Calculated properties

Calculations on Cs2Au2Zn2Te3Se in Cm with DFT-HSE06 yield a volume of the conventional unit cell (20 atoms) of 692.1 Å³.